Within r2SCAN+rVV10, TiP2S8 in P-4n2 is found to have an isochoric heat capacity (50 K) of 52 J/(mol K), an isochoric heat capacity (100 K) of 120 J/(mol K), an isochoric heat capacity (200 K) of 197 J/(mol K), an isochoric heat capacity (298 K) of 230 J/(mol K), an isochoric heat capacity (600 K) of 261 J/(mol K) and an isochoric heat capacity (1000 K) of 270 J/(mol K).
scandium indium nitride (ScInN2) in Pmmm, no. 47 was studied in PET-OMAD-S (machine-learned potential), where its lowest optical phonon at the zone centre (negative if imaginary) equals 102.8 cm⁻¹, its mean linear thermal expansion coefficient at 300 K equals 10.21 10⁻⁶/K, its mean Grüneisen parameter at 300 K equals 1.991, its heat capacity at constant pressure at 300 K equals 82.48 J/(mol K) and its entropy at 298.15 K equals 82.20 J/(mol K).
Within r2SCAN, InAl(BO3)2 in R-3, no. 148 is found to have an isochoric heat capacity (50 K) of 11 J/(mol K), an isochoric heat capacity (100 K) of 42 J/(mol K), an isochoric heat capacity (200 K) of 106 J/(mol K), an isochoric heat capacity (298 K) of 148 J/(mol K), an isochoric heat capacity (600 K) of 208 J/(mol K) and an isochoric heat capacity (1000 K) of 232 J/(mol K).
WCo4Al5 in P4/mmm was studied in PBEsol+DMFT, where its electronic heat capacity coefficient γ equals 20.64 mJ/(mol K²).